r2SCAN+rVV10 predicts that FrTl₃Cl₈ [P3̄m1] has a mean electron mass of 0.54 electron masses.